Simulation summary

Compound  Space group  Functional  Electron density-of-states effective mass (HSE06) [m_e]
AuGeAs  C2, No. 5  HSE06 with spin-orbit coupling where it matters, at 300 K  0.34
defect chalcopyrite HgIn2Te4  I-4, No. 82  HSE06 with spin-orbit coupling where it matters, at 300 K  0.11
PbIn2S4  Pnma, No. 62  HSE06 with spin-orbit coupling where it matters, at 300 K  1.72